r2SCAN meta-GGA gives Mg3ZrAg4 (P4/mmm) a unit-cell volume (Z = 1) of 149.7 Å³.
r2SCAN+rVV10 predicts that HgThMoSe₆ (P1, #1) has a unit-cell volume (Z = 8) of 1966 Å³.
r2SCAN meta-GGA gives ScGaAu₂O₆ (P2/m, #10) a unit-cell volume of 121.8 Å³, a number of atoms in the cell of 10 and a volume per atom of 12.18 Å³.
r2SCAN meta-GGA gives Ca₃LaAl₈ (R3m, #160) a unit-cell volume (hexagonal axes) of 774.7 Å³ and a number of formula units Z of 3.
PET-MAD-S 1.6 (machine-learned potential) gives CdP₂ (Pna2₁, #33) a unit-cell volume (Z = 4) of 280.5 Å³.
r2SCAN meta-GGA gives CsKCdO₂ (C2/c, #15) a unit-cell volume of 443.0 Å³ and a number of atoms in the cell of 20.
PET-OMat-S+D3(BJ) (machine-learned potential) gives SrGaGeH (P3m1, #156) a unit-cell volume (Z = 1) of 74.76 Å³.
DFT (PBEsol) predicts that Cd8S7Se (P2/m) has a unit-cell volume of 321.1 Å³ and a number of formula units Z of 1.